Calculated properties

Crystal  Space group  Method  Result
cubic LiZr3N4  #221  r²SCAN  unit cell volume 91.60 Å³; number of atoms in the cell 8; volume per atom 11.45 Å³
ScAlO3 perovskite  -  r²SCAN+rVV10  conventional cell volume 184.4 Å³; number of formula units Z 4
monoclinic WFePt6  #12  r²SCAN  unit cell volume 239.8 Å³; number of atoms in the cell 16
triclinic LiBi2O5(OH)  #1  r²SCAN+rVV10  conventional cell volume (10 atoms) 125.1 Å³
rhombohedral Cs4ZnAs2  #166  PET-OMat-S (machine-learned potential)  cell volume V (hexagonal axes) 996.2 Å³; number of atoms in the cell 21; volume per atom 47.44 Å³
Ag3AsS4  Pmn21  r²SCAN  unit cell volume 360.2 Å³; number of formula units Z 2
rhombohedral Ga6NP4As  #146  GFN1-xTB (tight binding)  unit-cell volume (hexagonal axes, 36 atoms) 754.8 Å³
tetragonal TaPd2  #139  WC  conventional cell volume 93.42 Å³; number of formula units Z 2; volume per atom 15.57 Å³
cubic Y7Fe14Co8C  #225  r²SCAN  unit cell volume 1861 Å³; number of formula units Z 4
Fe2Al5Ge3  Pmma  r²SCAN  conventional cell volume (80 atoms) 1307 Å³
A15 Zr3Au  -  EAM (force field)  cell volume (8 atoms) 183.9 Å³
Mg2Nb2O7  C2/m  r²SCAN  unit cell volume 296.8 Å³; number of atoms in the cell 22
RbPbBi  P63mc  SevenNet-0 (machine-learned potential)  cell volume (Z = 2) 271.9 Å³
orthorhombic AgInGa2  #25  GGA-PBEsol  unit cell volume (4 atoms) 75.84 Å³
hexagonal ThCuSb  #187  r²SCAN  unit cell volume 70.17 Å³; number of atoms in the cell 3
monoclinic Mn2MoCl7  #5  r²SCAN+rVV10  volume of the unit cell (40 atoms) 926.4 Å³
monoclinic CaBe(CO3)2  #5  HSEsol  volume of the unit cell (Z = 2) 263.8 Å³
orthorhombic Pb2SeS3  #26  PET-MAD-S 1.6 (machine-learned potential)  unit-cell volume 297.6 Å³; number of atoms in the cell 12
BeAg2PbSe4  I-4  HSE06  volume of the unit cell (Z = 2) 404.6 Å³; volume per atom 25.29 Å³
Tc2Ru2C  P63/mmc  r²SCAN  conventional cell volume 122.2 Å³; number of atoms in the cell 10
monoclinic ScBiO4  #13  r²SCAN  unit cell volume (12 atoms) 151.5 Å³
SrSbSe2F  P4/nmm  r²SCAN+rVV10  unit cell volume (Z = 2) 238.6 Å³
ScI2Cl  Immm  r²SCAN+rVV10  unit cell volume 273.5 Å³; number of atoms in the cell 8; volume per atom 34.19 Å³
Al2NP  P-4m2  GGA-PBEsol  cell volume V 117.8 Å³; number of formula units Z 2; volume per atom 14.73 Å³
Fe3Ga  Cmcm  GGA-PBEsol  volume of the unit cell 184.9 Å³; number of atoms in the cell 16
ZnHg3Se4  Amm2  Stillinger-Weber (force field)  unit-cell volume 462.6 Å³; number of formula units Z 2
hexagonal ScCo3B2  #191  LDA  cell volume (Z = 1) 58.09 Å³; volume per atom 9.682 Å³
MgLa2BiO6  R-3  GGA-PBEsol  cell volume (hexagonal axes, 30 atoms) 420.4 Å³
monoclinic HfSbTe  #12  HSE06  unit-cell volume 297.2 Å³; number of atoms in the cell 12
cubic CdScPdNi  #216  r²SCAN-L  unit cell volume 263.6 Å³; number of atoms in the cell 16; volume per atom 16.47 Å³
tetragonal Sb2CrO2Se3  #139  HISS  unit-cell volume 280.1 Å³; number of formula units Z 2; volume per atom 17.51 Å³
rhombohedral Pb2CdSnS4  #166  SevenNet-l3i5 (machine-learned potential)  unit cell volume (hexagonal axes) 597.8 Å³; number of atoms in the cell 24